Calculated properties

[r2SCAN meta-GGA] Mo3 Sc2 Si4 (Pnma): cell volume (36 atoms) = 559.4 Å³
[GGA-PBE] AuCuSn2 (Pnnm): cell volume = 173.3 Å³, number of atoms in the cell = 8
[r²SCAN+rVV10] Sb1 Sn1 Ti1 (Fddd): cell volume = 1035 Å³, number of atoms in the cell = 48
[GGA-PBEsol] Sc2TaMn2 (Cmmm): cell volume = 171.0 Å³, number of formula units Z = 2
[r2SCAN meta-GGA] CdCoOS (P4/nmm): cell volume = 127.8 Å³, number of formula units Z = 2
[MACE-MPA-0 (machine-learned potential)] Bi4 Li12 O11 S1 (Amm2): cell volume (Z = 2) = 738.4 Å³
[GGA-PBEsol] Pd1 Sn1 Zr1 (F-43m): cell volume = 250.9 Å³, number of formula units Z = 4
[r2SCAN meta-GGA] Al2 Ni1 (P-3m1): cell volume (3 atoms) = 40.27 Å³
[PBE+U] V4Sn2O9F2 (C2/m): cell volume = 430.4 Å³, number of atoms in the cell = 34
[r2SCAN meta-GGA] LiMgIrH6 (P-31c): cell volume (Z = 2) = 209.5 Å³, volume per atom = 11.64 Å³
[HSE06 hybrid DFT] Cd15 Ge8 P32 Pb1 Si8 (P-4): cell volume = 1413 Å³, number of atoms in the cell = 64
[r²SCAN+rVV10] InSiTe (R-3m): cell volume (hexagonal axes, 18 atoms) = 536.6 Å³
[TM] La1 O1 Se2 Tl1 (Aem2): cell volume (20 atoms) = 465.8 Å³
[HSE06 hybrid DFT] In1 O19 Ta7 (P-6c2): cell volume (54 atoms) = 661.0 Å³, volume per atom = 12.24 Å³
[PET-OMat-S (machine-learned potential)] Cu1 Ni1 O2 (Pmmm): cell volume = 37.87 Å³, number of formula units Z = 1
[MACE-MPA-0 (machine-learned potential)] Heusler Ni₂FeSi (Fm-3m): cell volume = 183.1 Å³, number of formula units Z = 4, volume per atom = 11.44 Å³
[PET-OMat-S (machine-learned potential)] As1 In2 Sb1 (P-4m2): cell volume = 132.1 Å³, number of atoms in the cell = 4, volume per atom = 33.04 Å³
[MACE-MPA-0 (machine-learned potential)] Ge1 Pd2 Si1 (Pmn2₁): cell volume = 124.2 Å³, number of atoms in the cell = 8
[r²SCAN+rVV10] Ni3 Si1 Zr2 (P6₃/mmc): cell volume = 166.3 Å³, number of formula units Z = 2
[PBE+D3(BJ)] S6 Se2 Ti1 W3 (P3m1): cell volume (Z = 1) = 217.8 Å³, volume per atom = 18.15 Å³
[DFT-LDA] As2 Mg1 Sr2 (Cmc2₁): cell volume = 548.2 Å³, number of formula units Z = 4
[DFT-LDA] Ge1 N2 Sn1 (P6₃/mmc): cell volume = 105.1 Å³, number of formula units Z = 2
[r2SCAN meta-GGA] La3NPBi (P21/m): cell volume = 376.0 Å³, number of atoms in the cell = 12
[GGA-PBEsol] Na2SrGeS4 (I-42m): cell volume = 377.9 Å³, number of atoms in the cell = 16
[PBE+U] F2 Mo1 O3 V1 (Cmcm): cell volume = 378.8 Å³, number of formula units Z = 4, volume per atom = 13.53 Å³
[MACE-MPA-0 (machine-learned potential)] Cr2 Cu1 O4 (Fd-3m): cell volume = 596.3 Å³, number of atoms in the cell = 56, volume per atom = 10.65 Å³
[r2SCAN meta-GGA] Ba1 C3 Cd2 N6 (C2/m): cell volume (Z = 2) = 362.9 Å³, volume per atom = 15.12 Å³
[r²SCAN+rVV10] Ba3 Ge2 La2 Te4 (R3m): cell volume (hexagonal axes, Z = 3) = 1164 Å³, volume per atom = 35.27 Å³
[r2SCAN meta-GGA] Al1 Gd2 Si2 (Immm): cell volume (10 atoms) = 208.0 Å³
[GGA-PBEsol] As3 In5 P2 (R3m): cell volume (hexagonal axes) = 812.6 Å³, number of formula units Z = 3
[r²SCAN+rVV10] Ba1 In1 Te5 Th1 Tl1 (Cmc2₁): cell volume (Z = 4) = 1329 Å³
[GGA-PBE] Cs1 F3 Fe1 (Imm2): cell volume (Z = 8) = 762.8 Å³